DFT results

- Gd3YO6 (No. 148): DFT-r2SCAN valence-band separation E_v1 − E_v2 within the VBM spin channel 0.00 eV